Calculated properties

When the (110) facet of CrMnAl (space group I4mm, tetragonal) (CrMnAl termination above CrMnAl) is calculated with r²SCAN, the outer atoms move out from slab middle (Al) is 0.13 Å, the outer atoms move out from slab middle (Mn) is -0.02 Å and the outer atoms move out from slab middle (Cr) is -0.04 Å.

We ran r²SCAN on the (100) facet of Dy₂ZrS₅ (space group Pnma, orthorhombic) (half a plane of Zr₂S₂ termination above 2 S) and found that its outer atoms move out from slab middle (S) is -0.03 Å and its outer atoms move out from slab middle (Zr) is -0.57 Å.

We ran r²SCAN on the (010) facet of Sc₅Zr₄N₁₀ (space group C2/m, monoclinic) (Sc₅Zr₄N₁₀ termination above Sc₅Zr₄N₁₀) and found that its outer atoms move out from slab middle (Sc) is -0.05 Å and its outer atoms move out from slab middle (Zr) is -0.10 Å.

We ran r²SCAN+rVV10 on the (0001) facet of In₂VTe₄ (space group P3̄m1, trigonal) (Te termination above In) and found that its outer atoms move out from slab middle (Te) is 0.00 Å.

We ran r²SCAN on the (110) facet of normal spinel MgIn₂S₄ (half a plane of S termination above half a plane of In, half a plane of S and MgInS₂) and found that its outer atoms move out from slab middle (S) is 0.15 Å.

We ran r²SCAN+rVV10 on the (010) surface of Ba2SnS4 (space group P21/c) (ending in S over S) and found that its outer atoms move out from slab middle (S) is -0.17 Å.

We ran r²SCAN on the (001) facet of Mg₃Pd₄Ga (space group I4/mmm, tetragonal) (half a plane of Mg termination above 2 Pd) and found that its outer atoms move out from slab middle (Mg) is -0.23 Å.

We ran r²SCAN on the (100) facet of YHfRu₂ (space group P4/mmm, tetragonal) (half a plane of Ru termination above YHf) and found that its outer atoms move out from slab middle (Ru) is -0.34 Å.

We ran r²SCAN on the (001) surface of La2Co2Ga2C (space group C2/m) (ending in La over Ga) and found that its outer atoms move out from slab middle (La) is -0.06 Å.

When the (010) surface of LaMg2NbN4 (space group Pmn21) (ending in Mg2N2 over N) is calculated with r²SCAN, the outer atoms move out from slab middle (Mg) is -0.24 Å and the outer atoms move out from slab middle (N) is -0.12 Å.

We ran r²SCAN+rVV10 on the (001) facet of HgSn₃SbP (space group P2₁/m, monoclinic) (Sb termination above 2 Sn) and found that its outer atoms move out from slab middle (Sb) is 0.15 Å.

We ran r²SCAN on the (100) surface of ZrPt (space group Pm-3m) (ending in half a plane of Pt over Zr) and found that its outer atoms move out from slab middle (Pt) is -0.22 Å.

We ran r²SCAN on the (001) facet of Y₂WO₆ (space group P2/c, monoclinic) (half a plane of Y termination above 2 O) and found that its outer atoms move out from slab middle (Y) is -0.22 Å.

We ran r²SCAN on the (110) facet of Ca₂BiVO₆ (space group Cmc2₁, orthorhombic) (O termination above CaO) and found that its outer atoms move out from slab middle (O) is -0.13 Å.

When the (213̄1) facet of Zn₂SiO₄ (space group R3̄, rhombohedral) (Zn termination above Zn and 3 O) is calculated with r²SCAN, the outer atoms move out from slab middle (Zn) is -0.81 Å.

We ran r²SCAN on the (001) surface of Pt6B (space group C2/c) (ending in 3 Pt over B) and found that its outer atoms move out from slab middle (Pt) is 0.03 Å.

When the (100) facet of rocksalt YbS (YbS termination above YbS) is calculated with r²SCAN, the outer atoms move out from slab middle (S) is 0.06 Å and the outer atoms move out from slab middle (Yb) is -0.09 Å.

When the (102) facet of SrCu₄SbP₂ (space group P4/mmm, tetragonal) (Cu termination above P) is calculated with r²SCAN, the outer atoms move out from slab middle (Cu) is -2.21 Å.

When the (010) surface of La2MgTiO6 (space group P21/c) (ending in 2 O over La) is calculated with r²SCAN, the outer atoms move out from slab middle (O) is -0.25 Å.

When the (001) facet of TaNb₄C₄ (space group I4/m, tetragonal) (TaNb₄C₄ termination above TaNb₄C₄) is calculated with r²SCAN, the outer atoms move out from slab middle (C) is 0.09 Å, the outer atoms move out from slab middle (Nb) is -0.14 Å and the outer atoms move out from slab middle (Ta) is -0.09 Å.

When the (201̄) facet of WAs₂ (space group C2/m, monoclinic) (As termination above As and W) is calculated with r²SCAN, the outer atoms move out from slab middle (As) is 0.07 Å.

We ran r²SCAN on the (001) facet of Y₂Mn₂Si₂C (space group C2/m, monoclinic) (Si termination above Y) and found that its outer atoms move out from slab middle (Si) is -0.01 Å.

When the (010) surface of YBiO3 (space group Pnma) (ending in half a plane of BiO over O) is calculated with r²SCAN, the outer atoms move out from slab middle (Bi) is 0.14 Å and the outer atoms move out from slab middle (O) is -0.30 Å.

When the (101) facet of BaIrIn₄ (space group Pmma, orthorhombic) (half a plane of In termination above Ba) is calculated with r²SCAN, the outer atoms move out from slab middle (In) is -0.02 Å.